HfPo (P6₃/mmc) was studied in HSE06, where its conventional cell volume equals 102.1 Å³ and its number of formula units Z equals 2. C₇H₁₀BrNO₄S (P1̄) was studied in r2SCAN+rVV10, where its conventional cell volume (48 atoms) equals 482.9 Å³ and its volume per atom equals 10.06 Å³. Within r2SCAN+rVV10, VSe₅ (P1̄) is found to have a conventional cell volume (Z = 2) of 295.4 Å³. hafnium oxynitrate (P2₁) was studied in r2SCAN+rVV10, where its conventional cell volume (Z = 4) equals 475.6 Å³. ZnMo₃ (Pm3̄n) was studied in HISS, where its conventional cell volume equals 117.6 Å³ and its number of formula units Z equals 2. Within PBE, double perovskite AgCs₂AsCl₆ is found to have a conventional cell volume of 1181 Å³, a number of atoms in the cell of 40 and a volume per atom of 29.54 Å³. VMnBC (Cmcm) was studied in r2SCAN, where its conventional cell volume equals 138.2 Å³, its number of formula units Z equals 4 and its volume per atom equals 8.640 Å³. Y2RhSi2 (C2/m) was studied in r2SCAN+rVV10, where its conventional cell volume equals 389.4 Å³ and its number of atoms in the cell equals 20. GaBNP (P6̄m2) was studied in LDA, where its conventional cell volume (4 atoms) equals 61.35 Å³. Within optB88-vdW, IrNb (P4/mmm) is found to have a conventional cell volume (Z = 1) of 32.17 Å³. Ca2Ir4ZnSi3 (P-4m2) was studied in PET-OMAD-S (machine-learned potential), where its conventional cell volume (10 atoms) equals 166.6 Å³. Within r2SCAN, NbCuSi (Pnma) is found to have a conventional cell volume of 167.2 Å³ and a number of formula units Z of 4. Nb₂CCl₂ (R3̄m) was studied in optB86b-vdW, where its conventional cell volume (hexagonal axes) equals 239.2 Å³ and its number of atoms in the cell equals 15. Ta₃Nb (P4/mmm) was studied in vdW-DF2, where its conventional cell volume (4 atoms) equals 76.59 Å³. Within r2SCAN, Al₅Ga₂P₇ (R3m) is found to have a conventional cell volume (hexagonal axes) of 857.7 Å³, a number of atoms in the cell of 42 and a volume per atom of 20.42 Å³. Sn₂CdBeAs₄ (I4̄) was studied in r2SCAN, where its conventional cell volume (Z = 2) equals 402.8 Å³. CdBi₂S₄ (C2/m) was studied in r2SCAN+rVV10, where its conventional cell volume equals 682.6 Å³ and its number of atoms in the cell equals 28. VCo2NiSi2 (P21/m) was studied in MACE-MPA-0 (machine-learned potential), where its conventional cell volume (12 atoms) equals 138.0 Å³ and its volume per atom equals 11.50 Å³. Cd₃SbBr₃ (Pm3̄m) was studied in HSE06, where its conventional cell volume (7 atoms) equals 200.4 Å³. Within r2SCAN+rVV10, Hf₂Y₃CsO₉ (R3̄m) is found to have a conventional cell volume (hexagonal axes, 180 atoms) of 2608 Å³ and a volume per atom of 14.49 Å³. Ga₅Ni₈Zr₃ (Pm3̄m) was studied in PBE, where its conventional cell volume (Z = 1) equals 222.7 Å³. Within r2SCAN+U, Co₄ZnO₅ (P4̄m2) is found to have a conventional cell volume (Z = 2) of 237.2 Å³. Within r2SCAN, TiLu₄N₅ (I4/m) is found to have a conventional cell volume (20 atoms) of 248.0 Å³. Within r2SCAN, LiBaYS3 (Cmcm) is found to have a conventional cell volume of 569.3 Å³ and a number of atoms in the cell of 24. zirconium germanate (Cmmm) was studied in rigid-ion Morse (force field), where its conventional cell volume (12 atoms) equals 132.7 Å³. Within r2SCAN+U, Zr8Mo4O15(O2)(PO4)8 (P1) is found to have a conventional cell volume of 1134 Å³, a number of atoms in the cell of 69 and a volume per atom of 16.43 Å³. Y₃Sc₅N₈ (R3̄m) was studied in r2SCAN0, where its conventional cell volume (hexagonal axes) equals 598.9 Å³ and its number of atoms in the cell equals 48. PbMgSSe (R3m) was studied in LDA, where its conventional cell volume (hexagonal axes, Z = 3) equals 266.5 Å³. Within r2SCAN, PtOs₂Re₇ (Amm2) is found to have a conventional cell volume of 290.6 Å³ and a number of atoms in the cell of 20. Within r2SCAN, NbTiBi₂NdO₉ (P2₁) is found to have a conventional cell volume of 372.4 Å³ and a number of formula units Z of 2. Pd₃Lu (Pm3̄m) was studied in HSE06+D3, where its conventional cell volume (4 atoms) equals 63.48 Å³. Zn₁₅Mg₂Sr₂ (R3̄m) was studied in r2SCAN, where its conventional cell volume (hexagonal axes) equals 977.0 Å³ and its number of formula units Z equals 3.